compound	symmetry	system	method	remark	result
trigonal ordered ZnS0.5Te0.5	P3m1	+3% uniaxial strain along [11-20]	DFT-r2SCAN	without LO-TO splitting	ω_max(Γ) 325 cm-1
trigonal LaPdTl	P31m	neutral La antisite on the Pd site (9-fold site), 27-atom cell, from the pure elements	DFT-r2SCAN	-	energy of formation 3.0 eV
NaBa2Sr2SiS4	I-4	neutral S vacancy, S-rich	DFT-r2SCAN	-	energy of formation 5.0 eV
tetragonal Br2F4Rb2Se	I4/mmm	neutral vacant Br site, 36-atom cell	DFT-PBEsol	-	total spin magnetic moment of the cell 1 μB; highest spin moment of any atom 0.263 μB
tetragonal AsO5Ta	P4/n	-	DFT-PBEsol	-	bulk modulus B0 70 GPa
monoclinic Au2Ga3La	C2/m	-	DFT-r2SCAN	-	La 5d PDOS per atom integrated over occupied states 2.2; DOS-weighted average of E − EF over occupied La 5d states -2.43 eV; La 4f PDOS per atom integrated over occupied states 0.2; DOS-weighted average of E − EF over occupied La 4f states -1.70 eV; Au 5d PDOS per atom integrated over occupied states 9.5; DOS-weighted average of E − EF over occupied Au 5d states -5.29 eV
monoclinic I6KRb5	C2/m	-	r²SCAN+rVV10	-	energy offset between the first and second valence bands 0.00 eV
triclinic AgGaI4O12	P-1	-	r²SCAN+rVV10	-	bulk modulus divided by modulus of rigidity 1.80; speed of sound (longitudinal) 3.72 km/s; shear wave velocity 2.10 km/s; mean sound speed 2.33 km/s; Debye temperature 288 K; minimum lattice thermal conductivity 0.75 W/(m K)
alpha-neodymium metaborate	-	substitutional Mg impurity at the Nd site	r²SCAN with HSE06 band edges	further charges may be stable; 4f levels left out	(0/−) charge transition level above the VBM 1.71 eV; (0/−) charge transition level below the CBM 5.67 eV
orthorhombic Ba3HN2O2P	Pnma	-	DFT-r2SCAN	-	shear modulus G 38 GPa; elastic modulus (E) 97 GPa
orthorhombic Cu2Se3Si	Cmc21	-	DFT-PBEsol	-	wavenumber of the lowest-lying optical phonon at the Brillouin zone centre (negative if imaginary) 47.57 cm-1
monoclinic Hf3Se6Te2Ti	P2/m	substitutional I impurity at the Te site, 1 in 4	OFR2	-	density of electronic states g(E) within roughly 0.4 eV on either side of the Fermi level 0.359 states/eV per atom
monoclinic ordered RhSb0.5As0.5	P21/m	-	DFT-r2SCAN	-	ρλ along the worst axis 30.9 ×10⁻¹⁶ Ω m²
orthorhombic F6FrGaMg	Imma	-	DFT-HSE06	-	calculated Eg^dir 8.11 eV; calculated energy gap including spin-orbit interaction 7.93 eV; calculated minimum direct band gap with spin-orbit coupling 7.93 eV
AlB2-type YSi2 (10-10)/LaTe (100)	-	-	r²SCAN+rVV10	-	interface separation energy 1.26 J/m2; closest atomic contact across the interface 2.88 Å; V_CPD 1.78 eV
monoclinic Cu4Mg3Y2	C2/m	-	DFT-r2SCAN	-	400–700 nm absorption cross section per volume of a sphere in water in the small-particle limit 23 μm²/μm³; 700–1350 nm absorption cross section per volume of a sphere in water in the small-particle limit 4.7 μm²/μm³
VWMo4	Cmmm	-	DFT-r2SCAN	-	minimum V–Mo interatomic distance 2.70 Å; minimum W–Mo interatomic distance 2.70 Å
Sr3Ru4Sn4	I-43m	-	DFT-r2SCAN	-	L* (CIELAB colour) 70; CIELAB a* 3; CIELAB yellow-blue coordinate b* -2; chroma in the CIE L*a*b* colour space 4
I4/mmm Mn2Au(001) on R-3m MgAl2Se4(0001), fit 2	-	-	r²SCAN+rVV10 with HSE06 band edges	this method failed a lab check: a barrier's change between two metals on one substrate	Ec − EF at the interface 0.0638 eV; EF − Ev at the interface 1.89 eV
cubic AgGaScY	F-43m	-	DFT-r2SCAN	-	Y 4d PDOS per atom integrated over occupied states 2.2; DOS-weighted average of E − EF over occupied Y 4d states -2.27 eV; Sc 3d PDOS per atom integrated over occupied states 1.7; DOS-weighted average of E − EF over occupied Sc 3d states -1.73 eV; Ag 4d PDOS per atom integrated over occupied states 9.7; DOS-weighted average of E − EF over occupied Ag 4d states -5.37 eV
monoclinic H2NTl	P21/m	+0.5% biaxial strain in the (001) plane	vdW-DF2	-	electron effective mass m* 0.35 mₑ
triclinic C16H22N2	P-1	-	r²SCAN + SOC	-	valence-band spin splitting Δv 0.00 meV; valence-band spin-splitting coefficient α 0.00 eV Å; SOC-induced conduction-band spin splitting 0.00 meV; spin-splitting parameter α of the conduction band 0.00 eV Å
rhombohedral AuIrSe2	R-3m	electrons in the conduction band	r²SCAN + SOC	The undoped crystal's own electrons and holes change the coefficient by 10 μV/K or more up to 10¹⁹ per cm³ at 900 K, and the second set's often at heavier doping and lower temperature too. Those values hang on the gap, and on giving electrons and holes the same relaxation time. r2SCAN usually makes a gap too narrow. HSE06 gives these bands a gap of 1.40 eV	thermoelectric power at room temperature and a carrier density of 1e+18 cm⁻³ -516 uV/K; thermoelectric power at room temperature and a carrier density of 1e+19 cm⁻³ -320 uV/K; thermoelectric power at room temperature and a carrier density of 1e+20 cm⁻³ -141 uV/K; thermoelectric power at room temperature and a carrier density of 1e+21 cm⁻³ -39 uV/K
monoclinic C5Ca4Co2Cr	C2/m	-	DFT-r2SCAN	-	closest C–C contact distance 1.30 Å; minimum Co–C interatomic distance 1.80 Å; minimum Cr–C interatomic distance 1.94 Å; minimum Ca–C interatomic distance 2.54 Å
SrMg2TeO6	R-3	-	DFT-PBEsol	-	wavenumber of the lowest-lying optical phonon at the Brillouin zone centre (negative if imaginary) 104.5 cm-1; mean high-frequency relative permittivity 3.484; isotropically averaged refractive index n(λ → ∞) 1.867
olivine-type GeInLiO4	-	electrons in the conduction band	HSE06 + SOC	-	thermoelectric power at room temperature and a carrier density of 1e+18 cm⁻³ -357 uV/K; thermoelectric power at room temperature and a carrier density of 1e+19 cm⁻³ -171 uV/K; thermoelectric power at room temperature and a carrier density of 1e+20 cm⁻³ -48 uV/K
orthorhombic P4Y3Zr	Cmmm	-	DFT-r2SCAN	-	shear modulus G 72.3 GPa; elastic modulus (E) 176 GPa; Poisson's ratio 0.21; crystal density 4.64 g/cm³; bulk modulus B 103 GPa; A^U 0.48
Cr4Rh5Ir4	I4/m	-	DFT-r2SCAN	-	magnetic moment per atom 0.0 μB per atom
NbO2 (100)/RbHoO2 (0001)	-	-	r²SCAN+rVV10	-	interface separation energy 0.381 J/m2; closest atomic contact across the interface 2.99 Å; interfacial dipole energy 2.34 eV
monoclinic C2CsO6Pb	C2/c	-	DFT-r2SCAN	-	ρλ along the worst axis 924 ×10⁻¹⁶ Ω m²
Cs2NaTiF6	Fm-3m	-	DFT-PBEsol	-	ΔEf -3.1 eV atom⁻¹
monoclinic BiGa2InS6	C2/c	-	DFT-r2SCAN	-	root-mean-square displacement of Bi along one axis at 0 K 0.038 Å; root-mean-square displacement of In along one axis at 0 K 0.044 Å; root-mean-square displacement of Ga along one axis at 0 K 0.044 Å; root-mean-square displacement of S along one axis at 0 K 0.056 Å